Computed values

[r2SCAN meta-GGA] Ni₅Te in C2/m: net magnetic moment μ = 0.00 Bohr magnetons per atom
[r2SCAN+U] Mn2Si2O7 in Cmcm: asymptotic Curie temperature = 57 K
[r2SCAN+SOC] α-AgGaO2 in R-3m, Cr substituting for Ga, 25% Cr: total spin moment ms of the cell = 2.999 Bohr magnetons, largest atomic spin magnetic moment = 2.872 Bohr magnetons, maximum absolute site-resolved orbital moment m_orb = 0.023 Bohr magnetons
[HSE06 hybrid DFT] Sm₂PdO₄ in Cmce: ρ_calc = 8.06 g cm⁻³, decomposition energy ΔEd (compound minus competing phases) = 16 meV/atom